Within r2SCAN+rVV10, CsPrS2 (R-3m) is found to have a shear modulus μ of 25 GPa and a modulus of elasticity of 63 GPa. Sc2Pd2Sn (P4/mbm, no. 127) was studied in DFT-r2SCAN, where its shear modulus μ equals 36.1 GPa, its modulus of elasticity equals 97.9 GPa, its Poisson's ratio equals 0.35, its crystal density equals 7.39 g/cm^3, its bulk modulus −V(∂P/∂V) equals 112 GPa and its elastic anisotropy index Aᵁ equals 0.19. Sc6IrP2 (P-62m) was studied in DFT-r2SCAN, where its shear modulus μ equals 45.4 GPa, its modulus of elasticity equals 118 GPa, its Poisson's ratio equals 0.30, its crystal density equals 4.99 g/cm^3, its bulk modulus −V(∂P/∂V) equals 97.2 GPa and its elastic anisotropy index Aᵁ equals 0.49. Within DFT-r2SCAN, MAX-phase V2GaC is found to have a shear modulus μ of 133 GPa and a modulus of elasticity of 322 GPa. Within DFT-r2SCAN, ZrMo3N (P4/mmm, no. 123) is found to have a shear modulus μ of 112 GPa and a modulus of elasticity of 292 GPa. Zr6CN5 (C2/m, no. 12) was studied in DFT-r2SCAN, where its shear modulus μ equals 163 GPa, its modulus of elasticity equals 403 GPa, its Poisson's ratio equals 0.24, its crystal density equals 7.12 g/cm^3, its bulk modulus −V(∂P/∂V) equals 255 GPa and its elastic anisotropy index Aᵁ equals 0.18. Within DFT-r2SCAN, Cu9Al4 (P-43m) is found to have a shear modulus μ of 80.0 GPa, a modulus of elasticity of 203 GPa, a Poisson's ratio of 0.27, a crystal density of 7.04 g/cm^3, a bulk modulus −V(∂P/∂V) of 148 GPa and an elastic anisotropy index Aᵁ of 0.00. Experiment gives it a Young's modulus of 186.8 GPa (γ, indentation modulus, assumed Poisson ratio 0.30, diffusion couple layer, Berkovich nanoindentation) and a density of 6.85 g/cm³ (γ). Zr2PdZn6 (P-3m1, no. 164) was studied in DFT-r2SCAN, where its shear modulus μ equals 37.4 GPa, its modulus of elasticity equals 101 GPa, its Poisson's ratio equals 0.36, its crystal density equals 7.85 g/cm^3, its bulk modulus −V(∂P/∂V) equals 118 GPa and its elastic anisotropy index Aᵁ equals 1.9. Within DFT-r2SCAN, TaMnNi2 (P4/mmm) is found to have a shear modulus μ of 103 GPa, a modulus of elasticity of 263 GPa, a Poisson's ratio of 0.28, a crystal density of 11.7 g/cm^3, a bulk modulus −V(∂P/∂V) of 201 GPa and an elastic anisotropy index Aᵁ of 0.98. Within DFT-r2SCAN, Ca2Pt3Al9 (Cmcm, no. 63) is found to have a shear modulus μ of 85.7 GPa, a modulus of elasticity of 207 GPa, a Poisson's ratio of 0.21, a crystal density of 6.36 g/cm^3, a bulk modulus −V(∂P/∂V) of 116 GPa and an elastic anisotropy index Aᵁ of 0.05. Within r2SCAN+rVV10, HfZr3S6 (C2/m, no. 12) is found to have a shear modulus μ of 54 GPa and a modulus of elasticity of 134 GPa. Within DFT-r2SCAN, WAlSi (Fdd2) is found to have a shear modulus μ of 121 GPa, a modulus of elasticity of 303 GPa, a Poisson's ratio of 0.25, a crystal density of 9.33 g/cm^3, a bulk modulus −V(∂P/∂V) of 203 GPa and an elastic anisotropy index Aᵁ of 0.56.